Computed values

r²SCAN run on rhombohedral Tl4Pd3KCs2 (space group R3m) finished: unit cell volume (hexagonal axes, 30 atoms) = 1237 Å³, volume per atom = 41.22 Å³
mBEEF run on Li2SrO2 (space group P-3m1) finished: cell volume V = 60.04 Å³, number of formula units Z = 1
r²SCAN run on cubic BiNi6Sc12 (space group Im-3) finished: cell volume = 742.5 Å³, number of atoms in the cell = 38
r²SCAN run on orthorhombic In5P2As3 (space group Imm2) finished: volume of the unit cell = 547.1 Å³, number of formula units Z = 2, volume per atom = 27.36 Å³
MACE-MPA-0 (machine-learned potential) run on cubic manganese disulfide (MnS2) (space group Pa-3) finished: cell volume V (12 atoms) = 164.2 Å³, volume per atom = 13.68 Å³
SevenNet-l3i5 (machine-learned potential) run on monoclinic Ta6CP5 (space group P2/m) finished: unit-cell volume = 185.6 Å³, number of formula units Z = 1
r²SCAN+rVV10 run on CoNbTe2 (space group P21/c) finished: unit-cell volume = 364.2 Å³, number of formula units Z = 4, volume per atom = 22.76 Å³
r²SCAN run on tetragonal Co2IrTa (space group P4/mmm) finished: unit cell volume = 51.34 Å³, number of formula units Z = 1
r²SCAN+D4 run on trigonal Ti3Al2S6Cl6 (space group P-31m) finished: unit cell volume (Z = 1) = 358.9 Å³, volume per atom = 21.11 Å³
r²SCAN run on orthorhombic V3ZrB4 (space group Pmm2) finished: unit cell volume (Z = 1) = 81.16 Å³
GGA-PBEsol run on orthorhombic Sn2NiMg (space group Cmmm) finished: unit-cell volume (Z = 2) = 166.6 Å³
rev-vdW-DF2 run on monoclinic VMo3Se4Te4 (space group Cm) finished: volume of the conventional unit cell = 543.7 Å³, number of atoms in the cell = 24, volume per atom = 22.66 Å³
r²SCAN+rVV10 run on Ac2MgSb4 (space group Pccm) finished: unit cell volume (Z = 2) = 457.4 Å³, volume per atom = 32.67 Å³
GGA-PBEsol run on triclinic Al6Co6VNb4TaLi6 (space group P1) finished: unit cell volume = 312.7 Å³, number of atoms in the cell = 24
MACE-MPA-0 (machine-learned potential) run on TaWN2 (space group Imm2) finished: unit-cell volume (16 atoms) = 165.4 Å³
r²SCAN run on Li4H (space group R-3m) finished: conventional cell volume (hexagonal axes) = 227.6 Å³, number of atoms in the cell = 15
OFR2 run on NaMgBN2 (space group I-4m2) finished: volume of the unit cell (Z = 2) = 146.9 Å³
r²SCAN+rVV10 run on monoclinic tin(II) oxalate (SnC2O4) (space group C2/c) finished: cell volume V (28 atoms) = 373.1 Å³
SevenNet-0 (machine-learned potential) run on trigonal TiHf2Pb3O9 (space group P3m1) finished: cell volume V (Z = 1) = 209.7 Å³
SevenNet-l3i5 (machine-learned potential) run on orthorhombic Pd4ZnSr (space group Cmmm) finished: cell volume = 226.8 Å³, number of formula units Z = 2
r²SCAN run on monoclinic In2MgS2Te2 (space group C2) finished: conventional cell volume (14 atoms) = 432.6 Å³, volume per atom = 30.90 Å³
revPBE+D3 run on perovskite potassium tantalate finished: cell volume V = 64.35 Å³, number of atoms in the cell = 5
GGA-PBEsol run on cubic Ga2Ir (space group Fm-3m) finished: cell volume (Z = 4) = 201.4 Å³
r²SCAN+rVV10 run on chabazite-type aluminum phosphate finished: unit-cell volume (hexagonal axes, Z = 18) = 2457 Å³, volume per atom = 22.75 Å³